Simulation summary

We ran r2SCAN+rVV10 on tetragonal NaNd$_{5}$Se$_{8}$ (I$\bar{4}$, No. 82) and found that its volume of the unit cell (Z = 2) is 707.0 Å³. When tetragonal PbLaN (P4/nmm, No. 129) is calculated with vdW-DF3-opt1, the unit cell volume is 150.7 Å³ and the number of atoms in the cell is 6. When cubic Ti$_{2}$MoPt (Fm$\bar{3}$m, No. 225) is calculated with EAM (force field), the cell volume (Z = 4) is 265.3 Å³ and the volume per atom is 16.58 Å³. When monoclinic TaRuCoPt (P2/m, No. 10) is calculated with HSEsol, the conventional cell volume is 54.00 Å³ and the number of formula units Z is 1. When tetragonal Ta$_{3}$Ti$_{3}$In$_{2}$ (I4mm, No. 107) is calculated with HSE06 hybrid DFT, the unit cell volume (Z = 2) is 294.1 Å³. We ran r2SCAN meta-GGA on tetragonal Ca$_{5}$GaGe$_{2}$ (I4/mcm, No. 140) and found that its cell volume is 900.2 Å³, its number of atoms in the cell is 32 and its volume per atom is 28.13 Å³. When triclinic V$_{2}$Mo$_{2}$O$_{11}$ (P$\bar{1}$, No. 2) is calculated with r2SCAN+rVV10, the unit cell volume (Z = 2) is 379.8 Å³. We ran r2SCAN+SOC on cubic Nb$_{2}$Ru$_{6}$B (Fm$\bar{3}$m, No. 225) and found that its cell volume (Z = 4) is 493.5 Å³ and its volume per atom is 13.71 Å³. When trigonal Ba$_{4}$TiSn$_{3}$Si$_{12}$O$_{36}$ (P312, No. 149) is calculated with r2SCAN meta-GGA, the cell volume (Z = 1) is 773.4 Å³. When MgIrSbS3 (P21) is calculated with r2SCAN+rVV10, the conventional cell volume is 226.7 Å³, the number of atoms in the cell is 12 and the volume per atom is 18.89 Å³. When rhombohedral MnBi$_{2}$Te$_{4}$ (R$\bar{3}$m, No. 166) is calculated with PET-OMat-S+D3(BJ) (machine-learned potential) (remark: not the ground state), the volume of the conventional unit cell (hexagonal axes, Z = 3) is 643.6 Å³. We ran SevenNet-0 (machine-learned potential) on rhombohedral CsSr$_{2}$O$_{6}$I (R3, No. 146) and found that its unit cell volume (hexagonal axes, Z = 3) is 553.3 Å³. When tetragonal Pt$_{5}$PbGe (P4/mmm, No. 123) is calculated with DFT-LDA, the unit cell volume is 113.6 Å³ and the number of atoms in the cell is 7. We ran r2SCAN0 on tetragonal NdAlGe (I4$_{1}$md, No. 109) and found that its cell volume is 264.2 Å³ and its number of atoms in the cell is 12. We ran r2SCAN+U+rVV10 on rhombohedral ordered W$_{0.5}$Mo$_{0.5}$Cl$_{3}$ (R3, No. 146) and found that its cell volume (hexagonal axes) is 578.4 Å³, its number of atoms in the cell is 24 and its volume per atom is 24.10 Å³. We ran r2SCAN meta-GGA on monoclinic Ca2NiRuO6 (C2/m, no. 12) and found that its unit cell volume (20 atoms) is 220.2 Å³. When hexagonal WRh$_{3}$ (P6$_{3}$/mmc, No. 194) is calculated with AM05, the conventional cell volume (Z = 2) is 110.3 Å³. When trigonal Al$_{3}$B$_{5}$N$_{5}$Sb$_{3}$ (P3m1, No. 156) is calculated with r2SCAN+rVV10, the unit cell volume (16 atoms) is 192.9 Å³. We ran PBEsol+D3(BJ) on Cd3F2BrCl3 (Fmm2) and found that its unit cell volume is 955.9 Å³ and its number of atoms in the cell is 36. When monoclinic Ag$_{2}$CuSn (P2$_{1}$/m, No. 11) is calculated with PET-OMat-S (machine-learned potential), the unit cell volume is 143.0 Å³ and the number of atoms in the cell is 8. When TaNbP4 (Cm) is calculated with DFT (PBE), the conventional cell volume is 193.0 Å³ and the number of atoms in the cell is 12. When orthorhombic MoTi$_{2}$VO$_{8}$ (Cmm2, No. 35) is calculated with PET-OMat-S (machine-learned potential), the cell volume is 262.3 Å³ and the number of atoms in the cell is 24. We ran DFT (PBEsol) on tetragonal ScPtSn$_{2}$ (P4/mmm, No. 123) and found that its conventional cell volume is 78.10 Å³, its number of atoms in the cell is 4 and its volume per atom is 19.52 Å³. When tetragonal Pb (I4/mmm, No. 139) is calculated with DFT (PBEsol), the volume of the unit cell (2 atoms) is 60.01 Å³.